1. ferruccite (NaBF4) (Cmcm): r2SCAN unit cell volume (24 atoms) 274.0 Å³
2. tetragonal Mg2AuAlTe4 (I-42m): optPBE-vdW unit cell volume (16 atoms) 524.9 Å³
3. berndtite (SnS2) (P-3m1): rev-vdW-DF2 unit cell volume 69.02 Å³, number of formula units Z 1
4. HfInBiSe (C2/c): r2SCAN+rVV10 unit cell volume (160 atoms) 4080 Å³, volume per atom 25.50 Å³
5. NbRh (P21/m): PBEsol unit cell volume (4 atoms) 62.00 Å³
6. ScTaC2 (R-3m): PBE unit cell volume (hexagonal axes) 140.9 Å³, number of formula units Z 3, volume per atom 11.74 Å³
7. cubic Na2CaGe (Fm-3m): OFR2 unit cell volume 368.2 Å³, number of formula units Z 4
8. orthorhombic Fe7Ni (Cmmm): EAM (force field) unit cell volume 187.4 Å³, number of atoms in the cell 16, volume per atom 11.71 Å³
9. monoclinic SbAsTe3 (P21/m): PBEsol unit cell volume 308.1 Å³, number of atoms in the cell 10, volume per atom 30.81 Å³
10. orthorhombic Zr4InN2 (Cmcm): r2SCAN unit cell volume (Z = 4) 463.7 Å³
11. Y5Hf3N8 (R-3m): r2SCAN unit cell volume (hexagonal axes) 637.0 Å³, number of atoms in the cell 48, volume per atom 13.27 Å³
12. GeReO4 (C2/m): r2SCAN unit cell volume (24 atoms) 242.9 Å³